Simulation summary

Crystal & Space group & Case & Method & Remark & Result \\
\hline
4H-SiC & P63mc & N on C's site next to P on Si's site & hybrid DFT (HSE06) & shallow levels aren't counted & maximum stable defect charge q 2 e; minimum stable defect charge q 0 e \\
α-quartz silica & P3_221 & vacancy-P pair (V_O–P_Si) & hybrid DFT (HSE06) & P_Si–v_O(+3) may not be converged; shallow levels aren't counted & maximum stable defect charge q 3 e \\
silicon & - & C-Bi pair (C_i–Bi_Si) & hybrid DFT (HSE06) & shallow levels aren't counted & maximum stable defect charge q 1 e \\
aluminum arsenide & - & vacancy-Te pair (V_As–Te_As) & hybrid DFT (HSE06) & Te_As–v_As can rearrange into a lower defect; shallow levels aren't counted & maximum stable defect charge q 2 e \\
alpha-Al2O3 & R-3c & Cl on O's site next to F on O's site & hybrid DFT (HSE06) & a lower state of Cl_O–F_O(+3) may be missing; shallow levels aren't counted & maximum stable defect charge q 3 e \\
hexagonal La2O3 & P-3m1 & C on La's site & hybrid DFT (HSE06) & C_La can rearrange into a lower defect; shallow levels aren't counted & maximum stable defect charge q 4 e \\
cubic scandium oxide & - & vacancy-Al pair (V_O–Al_Sc) & hybrid DFT (HSE06) & shallow levels aren't counted & maximum stable defect charge q 2 e; minimum stable defect charge q -1 e \\
h-BN & P63/mmc & Al on B's site next to Al on B's site & hybrid DFT (HSE06) & shallow levels aren't counted & maximum stable defect charge q 1 e \\